Calculated properties

Q: What does r2SCAN+U+rVV10 give for CrHCl4 (C2/c, #15)?
A: The energy above the convex hull is 60 meV/atom and the ρ is 2.33 g/cm³.

Q: What does r2SCAN+rVV10 give for C5H4ClN2O2Rh (P21/c)?
A: The energy above the convex hull is 238 meV/atom, the cohesive energy Ec is 5.01 eV per atom and the ρ is 2.29 g/cm³.

Q: What does r2SCAN+U give for magnesium zinc manganese oxide (Mg6ZnMnO8) (P4/mmm, #123)?
A: The energy above the convex hull is 26 meV/atom and the ρ is 4.25 g/cm³.

Q: What does r²SCAN give for BaGe2O2N2 (Pbcn, #60)?
A: The energy above the convex hull is 1 meV/atom, the cohesive energy Ec is 5.02 eV per atom and the ρ is 5.54 g/cm³.

Q: What does r²SCAN give for cesium sodium ruthenium oxide (CsNaRu2O8) (C2/m, #12)?
A: The energy above the convex hull is 30 meV/atom, the cohesive energy Ec is 4.27 eV per atom and the ρ is 3.50 g/cm³.

Q: What does r2SCAN+rVV10 give for thallium strontium protactinium selenide (Tl3Sr2PaSe6) (C2/m, #12)?
A: The energy above the convex hull is 0.0 meV/atom, the cohesive energy Ec is 4.29 eV per atom, the ρ is 6.68 g/cm³ and the energy of formation including the spin-orbit interaction is -1.429 eV per atom.

Task: estimate the r2SCAN+U+rVV10 result for strontium cobalt iodide (SrCoI4) (I41/amd, #141).
Answer: energy above the convex hull 62 meV/atom, ρ 4.31 g/cm³ and energy of formation including the spin-orbit interaction -1.031 eV per atom

Q: What does r2SCAN+rVV10 give for lithium radium bismuth selenide (LiRaBiSe3) (P21/m, #11)?
A: The energy above the convex hull is 0.0 meV/atom, the cohesive energy Ec is 3.63 eV per atom, the ρ is 6.39 g/cm³ and the energy of formation including the spin-orbit interaction is -1.256 eV per atom.

Task: estimate the r2SCAN+U+rVV10 result for FeGa2Cl6 (C2/c).
Answer: energy above the convex hull 55 meV/atom and ρ 3.02 g/cm³

Task: estimate the r2SCAN+rVV10 result for C42H30N2O2 (P-1, #2).
Answer: energy above the convex hull 259 meV/atom, cohesive energy Ec 5.33 eV per atom and ρ 1.39 g/cm³

Task: estimate the r2SCAN+U result for NaCo2As3O10 (P-1, #2).
Answer: energy above the convex hull 3 meV/atom and ρ 4.37 g/cm³

Task: estimate the r2SCAN+U result for barium plutonium titanium oxide (Ba2PuTiO6) (Fm-3m, #225).
Answer: energy above the convex hull 12 meV/atom and ρ 7.44 g/cm³